[PBEsol] infinite-layer SrCuO₂, W dopant on a Cu site (W(Cu)), sublattice concentration 1/8: D(E) averaged from about 0.4 eV below to about 0.4 eV above EF = 0.187 states/eV per atom